First-principles data

formula  space group  functional  result
Cs3Zn(NO3)I4  Pnma, #62  r²SCAN+rVV10  average atomic basin volume of cesium from Bader analysis 38.2 Å^3; average atomic basin volume of zinc from Bader analysis 15.0 Å^3; average atomic basin volume of nitrogen from Bader analysis 6.2 Å^3; average atomic basin volume of iodine from Bader analysis 53.3 Å^3; average atomic basin volume of oxygen from Bader analysis 17.3 Å^3
ScZrAu  Pnma  DFT-r2SCAN  average atomic basin volume of scandium from Bader analysis 12.7 Å^3; average atomic basin volume of zirconium from Bader analysis 16.6 Å^3; average atomic basin volume of gold from Bader analysis 34.8 Å^3
Ca2HfVO6  C2/m, #12  r²SCAN+U  average atomic basin volume of calcium from Bader analysis 11.8 Å^3; average atomic basin volume of hafnium from Bader analysis 9.7 Å^3; average atomic basin volume of vanadium from Bader analysis 6.7 Å^3; average atomic basin volume of oxygen from Bader analysis 13.0 Å^3
LaScTe3  Pnma, #62  r²SCAN+rVV10  average atomic basin volume of lanthanum from Bader analysis 23.3 Å^3; average atomic basin volume of scandium from Bader analysis 11.7 Å^3; average atomic basin volume of tellurium from Bader analysis 40.9 Å^3
ordered Ba2.5Sr0.5Mg2  P4/mmm, #123  DFT-r2SCAN  average atomic basin volume of barium from Bader analysis 39.2 Å^3; average atomic basin volume of strontium from Bader analysis 66.6 Å^3; average atomic basin volume of magnesium from Bader analysis 49.4 Å^3
C8H6Cl3NO  Pc, #7  r²SCAN+rVV10  average atomic basin volume of carbon from Bader analysis 8.8 Å^3; average atomic basin volume of hydrogen from Bader analysis 5.2 Å^3; average atomic basin volume of oxygen from Bader analysis 17.7 Å^3; average atomic basin volume of nitrogen from Bader analysis 14.1 Å^3; average atomic basin volume of chlorine from Bader analysis 28.0 Å^3
Na8Sb2Se  Immm  r²SCAN+rVV10  average atomic basin volume of sodium from Bader analysis 11.2 Å^3; average atomic basin volume of antimony from Bader analysis 70.7 Å^3; average atomic basin volume of selenium from Bader analysis 57.6 Å^3
C8H14O5  P21, #4  r²SCAN+rVV10  average atomic basin volume of carbon from Bader analysis 7.0 Å^3; average atomic basin volume of hydrogen from Bader analysis 5.8 Å^3; average atomic basin volume of oxygen from Bader analysis 13.6 Å^3
C5H5ClNO4Re  P21/c, #14  r²SCAN+rVV10  average atomic basin volume of nitrogen from Bader analysis 12.3 Å^3; average atomic basin volume of hydrogen from Bader analysis 4.9 Å^3; average atomic basin volume of rhenium from Bader analysis 11.8 Å^3; average atomic basin volume of carbon from Bader analysis 10.0 Å^3; average atomic basin volume of oxygen from Bader analysis 18.2 Å^3; average atomic basin volume of chlorine from Bader analysis 29.0 Å^3
FePt5As  P4/mmm, #123  DFT-r2SCAN  average atomic basin volume of iron from Bader analysis 9.6 Å^3; average atomic basin volume of platinum from Bader analysis 17.4 Å^3; average atomic basin volume of arsenic from Bader analysis 13.0 Å^3
Na2CdPuSe4  P2/m, #10  r²SCAN+rVV10  average atomic basin volume of sodium from Bader analysis 9.5 Å^3; average atomic basin volume of cadmium from Bader analysis 18.0 Å^3; average atomic basin volume of plutonium from Bader analysis 19.9 Å^3; average atomic basin volume of selenium from Bader analysis 35.2 Å^3
MgTi3V5O16  P1  r²SCAN+U  average atomic basin volume of magnesium from Bader analysis 5.1 Å^3; average atomic basin volume of titanium from Bader analysis 6.9 Å^3; average atomic basin volume of vanadium from Bader analysis 7.4 Å^3; average atomic basin volume of oxygen from Bader analysis 13.2 Å^3
ScTi2ZnC  P4/mmm, #123  DFT-r2SCAN  average atomic basin volume of scandium from Bader analysis 10.8 Å^3; average atomic basin volume of titanium from Bader analysis 12.1 Å^3; average atomic basin volume of zinc from Bader analysis 27.0 Å^3; average atomic basin volume of carbon from Bader analysis 15.0 Å^3
Ba2Ag4Zn3Sn  P-4m2, #115  DFT-r2SCAN  average atomic basin volume of barium from Bader analysis 27.3 Å^3; average atomic basin volume of silver from Bader analysis 25.1 Å^3; average atomic basin volume of zinc from Bader analysis 19.5 Å^3; average atomic basin volume of tin from Bader analysis 27.5 Å^3
In2CrTiF8  P-1  r²SCAN+U+rVV10  average atomic basin volume of indium from Bader analysis 24.6 Å^3; average atomic basin volume of chromium from Bader analysis 7.5 Å^3; average atomic basin volume of titanium from Bader analysis 8.0 Å^3; average atomic basin volume of fluorine from Bader analysis 13.4 Å^3
Ni3Sn(PO4)4  Pm  r²SCAN+U  average atomic basin volume of nickel from Bader analysis 8.5 Å^3; average atomic basin volume of tin from Bader analysis 9.8 Å^3; average atomic basin volume of phosphorus from Bader analysis 2.8 Å^3; average atomic basin volume of oxygen from Bader analysis 13.7 Å^3